Calculated properties

NaLiCl2 in Amm2 / hybrid DFT (HSE06) (remark: doubtful: the cell and its end members may not have kept one structure) / energy of mixing from LiCl and NaCl in the P63/mmc structure: 44.93 meV/atom